{"compound": "MnPt2Al(110) slab", "space_group": "P4/mmm, No. 123", "system": "d_slab = 16.1 Å", "method": "PET-OMat-S (machine-learned potential)", "remark": "not the ground state", "surface energy [J/m2]": 1.52}
{"compound": "Na2Ba3PaS6", "space_group": "C2/m, No. 12", "method": "r2SCAN+rVV10", "sizes of spin moments (with spin-orbit coupling, Pa) [μB]": 0.86, "net spin moment (with spin-orbit coupling) [μB per formula unit]": 0.93}